Simulation summary

Ga$_3$HgIr$_4$ (space group P4/mmm), same cell size and shape as Ir$_4$ZnGa$_3$ by PBEsol → reflectance at 589 nm 50.26 %, refractive index at 589 nm 3.508, extinction coefficient at 589 nm 2.809, refractive index at 193 nm 2.606, extinction coefficient at 193 nm 1.728
Sc4CuS2 (space group P63/mmc) by r2SCAN → density 3.76 g/cm³, energy above competing phases 127 meV/atom, cohesive energy 4.88 eV/atom, states at Fermi level 0.51 per eV per atom
WSi2 on CdS(000-1) by r2SCAN → interface energy 1.63 J/m²
Mn2Au5 (space group C2/m) by r2SCAN → largest spin moment within a sphere 4.28 μB